Computed values

ZnBeSe2 (P-4m2)
functional: r²SCAN
unit cell volume: 79.48 Å³
number of atoms in the cell: 4
volume per atom: 19.87 Å³

orthorhombic VW3O8 (Imm2)
functional: r²SCAN
unit cell volume (24 atoms): 260.5 Å³